DFT results

Calculations on CuAgAuGa in F-43m with r2SCAN yield a C11 of 131 GPa, a C12 of 128 GPa and a C44 of 57.7 GPa.
Calculations on Y2RhIr3P4 in P-4m2, #115 with r2SCAN yield a C11 of 249 GPa, a C12 of 158 GPa, a C13 of 161 GPa, a C33 of 298 GPa, a C44 of 75.2 GPa and a C66 of 83.9 GPa.
Calculations on InTeF in P2_1/m, #11 with r2SCAN+rVV10 yield a C44 of 4.6 GPa, a C55 of 9.9 GPa, a C66 of 1.1 GPa, a C15 of -0.9 GPa, a C25 of 0.7 GPa and a C35 of 2.0 GPa.
Calculations on Nd3GaO6 in Cmc21 with r2SCAN yield a C11 of 224 GPa, a C12 of 81.8 GPa, a C13 of 92.9 GPa, a C22 of 217 GPa, a C23 of 93.1 GPa and a C33 of 262 GPa.
With r2SCAN+rVV10, we obtain for C16H28Cl6MnN4 in P-1, #2 a C44 of 10.4 GPa, a C55 of 13.6 GPa, a C66 of 6.7 GPa, a C14 of 1.5 GPa, a C15 of 6.4 GPa and a C16 of 0.7 GPa.
With r2SCAN+rVV10, we obtain for C14H10N2O4PtS4 in P-1, #2 a C11 of 38.7 GPa, a C12 of 18.1 GPa, a C13 of 38.1 GPa, a C22 of 20.4 GPa, a C23 of 21.9 GPa and a C33 of 70.6 GPa.
Calculations on BiInS3 in P2_1/m, #11 with r2SCAN+rVV10 yield a C11 of 74.7 GPa, a C12 of 27.5 GPa, a C13 of 26.8 GPa, a C22 of 99.3 GPa, a C23 of 24.2 GPa and a C33 of 71.1 GPa.
With r2SCAN, we obtain for Ir2Pd3 in R-3m a C11 of 428 GPa, a C12 of 186 GPa, a C13 of 149 GPa, a C33 of 404 GPa, a C44 of 77.2 GPa and a C14 of -28.4 GPa.